Calculated properties

formula	space group	theory	result
AgInZrS4	Imma	DFT (r2SCAN)	energy above hull (E$_{hull}$) 17 meV atom⁻¹; cohesive energy (E$_{coh}$) 4.33 eV atom⁻¹; density 4.62 g/cm³
AcCO	C2/m	DFT (r2SCAN)	energy above hull (E$_{hull}$) 0.0 meV atom⁻¹; cohesive energy (E$_{coh}$) 6.75 eV atom⁻¹; density 7.33 g/cm³; ΔE$_{f}$ with SOC -2.087 eV atom⁻¹
CaUBr$_{6}$	C2/c	r²SCAN+rVV10	energy above hull (E$_{hull}$) 13 meV atom⁻¹; cohesive energy (E$_{coh}$) 3.99 eV atom⁻¹; density 4.45 g/cm³; ΔE$_{f}$ with SOC -1.854 eV atom⁻¹
K$_{2}$Na$_{2}$ZnAs$_{2}$	R$\bar{3}$m	r²SCAN+rVV10	energy above hull (E$_{hull}$) 42 meV atom⁻¹; cohesive energy (E$_{coh}$) 2.23 eV atom⁻¹; density 2.57 g/cm³
Sc$_{2}$CrSbO$_{8}$	Cmmm	r²SCAN+U	energy above hull (E$_{hull}$) 99 meV atom⁻¹; density 4.82 g/cm³; ΔE$_{f}$ with SOC -2.580 eV atom⁻¹
Ca$_{4}$UN$_{4}$	C2/m	DFT (r2SCAN)	energy above hull (E$_{hull}$) 26 meV atom⁻¹; cohesive energy (E$_{coh}$) 4.99 eV atom⁻¹; density 4.91 g/cm³; ΔE$_{f}$ with SOC -1.346 eV atom⁻¹
CsK2Ag3P2	R-3m	r²SCAN+rVV10	energy above hull (E$_{hull}$) 0.0 meV atom⁻¹; cohesive energy (E$_{coh}$) 2.82 eV atom⁻¹; density 4.60 g/cm³
KInBr$_{3}$	P$\bar{3}$	r²SCAN+rVV10	energy above hull (E$_{hull}$) 0.0 meV atom⁻¹; cohesive energy (E$_{coh}$) 2.99 eV atom⁻¹; density 3.92 g/cm³
K$_{3}$Sc$_{3}$TiS$_{8}$	R$\bar{3}$m	DFT (r2SCAN)	energy above hull (E$_{hull}$) 4 meV atom⁻¹; cohesive energy (E$_{coh}$) 4.79 eV atom⁻¹; density 2.59 g/cm³
TlLaSe$_{2}$	P6$_{3}$/mmc	r²SCAN+rVV10	energy above hull (E$_{hull}$) 7 meV atom⁻¹; cohesive energy (E$_{coh}$) 4.63 eV atom⁻¹; density 6.55 g/cm³; ΔE$_{f}$ with SOC -1.601 eV atom⁻¹
Tl$_{2}$BaUCl$_{8}$	Pmmm	r²SCAN+rVV10	energy above hull (E$_{hull}$) 50 meV atom⁻¹; cohesive energy (E$_{coh}$) 4.00 eV atom⁻¹; density 4.90 g/cm³; ΔE$_{f}$ with SOC -2.019 eV atom⁻¹
CsK$_{2}$Np$_{3}$S$_{8}$	Pc	r²SCAN+rVV10	energy above hull (E$_{hull}$) 114 meV atom⁻¹; cohesive energy (E$_{coh}$) 4.62 eV atom⁻¹; density 4.38 g/cm³; ΔE$_{f}$ with SOC -1.618 eV atom⁻¹
CuPdBr$_{4}$	C2/m	r²SCAN+rVV10	energy above hull (E$_{hull}$) 27 meV atom⁻¹; cohesive energy (E$_{coh}$) 2.80 eV atom⁻¹; density 5.12 g/cm³
Sr$_{2}$Hg(BO$_{3}$)$_{2}$	C2/m	DFT (r2SCAN)	energy above hull (E$_{hull}$) 46 meV atom⁻¹; cohesive energy (E$_{coh}$) 5.55 eV atom⁻¹; density 5.83 g/cm³; ΔE$_{f}$ with SOC -2.503 eV atom⁻¹
CsUNpO$_{6}$	Imma	r²SCAN+U	energy above hull (E$_{hull}$) 34 meV atom⁻¹; density 6.70 g/cm³
K$_{2}$MoCl$_{2}$F$_{4}$	C2/m	r²SCAN+U	energy above hull (E$_{hull}$) 0.0 meV atom⁻¹; density 2.33 g/cm³